Crystal; Symmetry; Method; Result
Ca4GaSn3; Pmm2; r2SCAN; "Ga-site Vzz 2.52 ×10²¹ V/m²; ηQ(Ga) 0.47; magnitude of the Ga quadrupole coupling constant 10.4 MHz; frequency of the uppermost Ga NQR line 5.40 MHz"
CuF6Te; C2/c; r2SCAN; "modulus of rigidity 19.4 GPa; elastic modulus 48.1 GPa; Poisson's ratio (μ) 0.24; density 4.53 g/cc; modulus of hydrostatic compression 27.8 GPa; AU 1.2"